We ran r2SCAN+U on monoclinic Cs<sub>2</sub>Pu<sub>2</sub>O<sub>7</sub> (No. 12) and found that its distance between the nearest plutonium and oxygen atoms is 1.81 Å and its distance between the nearest cesium and oxygen atoms is 2.97 Å. We ran r2SCAN+U on tetragonal NpPu<sub>4</sub>O<sub>10</sub> (No. 87) and found that its distance between the nearest plutonium and oxygen atoms is 2.34 Å and its distance between the nearest neptunium and oxygen atoms is 2.35 Å. We ran DFT-r2SCAN on orthorhombic VWCr (No. 63) and found that its distance between the nearest tungsten and chromium atoms is 2.56 Å and its distance between the nearest vanadium and chromium atoms is 2.57 Å. When tetragonal Hf<sub>10</sub>FeSnSb<sub>4</sub> (No. 97) is calculated with DFT-r2SCAN, the distance between the nearest iron and tin atoms is 2.79 Å, the shortest Hf–Hf distance is 2.79 Å, the distance between the nearest hafnium and iron atoms is 2.85 Å and the distance between the nearest hafnium and antimony atoms is 2.90 Å. When trigonal LiAgOsBr<sub>6</sub> (No. 163) is calculated with r2SCAN+rVV10, the distance between the nearest osmium and bromine atoms is 2.49 Å, the distance between the nearest lithium and bromine atoms is 2.65 Å and the distance between the nearest silver and bromine atoms is 2.83 Å. When trigonal BaCaMg<sub>2</sub>Ga<sub>2</sub> (No. 164) is calculated with DFT-r2SCAN, the distance between the nearest magnesium and gallium atoms is 2.82 Å, the distance between the nearest calcium and magnesium atoms is 3.19 Å and the distance between the nearest barium and gallium atoms is 3.74 Å. When monoclinic Sc<sub>3</sub>Ti<sub>3</sub>In<sub>2</sub> (No. 6) is calculated with DFT-r2SCAN, the shortest Ti–Ti distance is 2.93 Å, the distance between the nearest titanium and indium atoms is 2.95 Å and the distance between the nearest scandium and indium atoms is 2.96 Å. We ran DFT-r2SCAN on triclinic MnAu<sub>4</sub>Ga (No. 2) and found that its distance between the nearest gold and gallium atoms is 2.64 Å and its distance between the nearest manganese and gold atoms is 2.73 Å. When hexagonal Sr<sub>10</sub>Bi<sub>3</sub>Sb<sub>3</sub> (No. 189) is calculated with r2SCAN+rVV10, the distance between the nearest strontium and bismuth atoms is 3.29 Å and the distance between the nearest strontium and antimony atoms is 3.29 Å. When hexagonal Zr<sub>5</sub>AlSn<sub>3</sub> (No. 193) is calculated with DFT-r2SCAN, the distance between the nearest zirconium and aluminum atoms is 2.77 Å, the shortest Zr–Zr distance is 2.95 Å and the distance between the nearest zirconium and tin atoms is 2.99 Å. When monoclinic Hf<sub>4</sub>CTe<sub>5</sub> (No. 12) is calculated with DFT-r2SCAN, the distance between the nearest hafnium and carbon atoms is 2.27 Å and the distance between the nearest hafnium and tellurium atoms is 2.82 Å. When W2As3 (P21/m) is calculated with DFT-r2SCAN, the distance between the nearest tungsten and arsenic atoms is 2.51 Å.